Calculated properties

CoNb2S4 (Pnnm) | r2SCAN | energy above hull (E_hull) 0.0 meV/atom | cohesive energy 5.35 eV per atom | DOS(EF) 0.19 per eV per atom | unrenormalised electronic heat capacity coefficient 3.15 mJ/(mol K²) | D_calc 5.30 g cm⁻³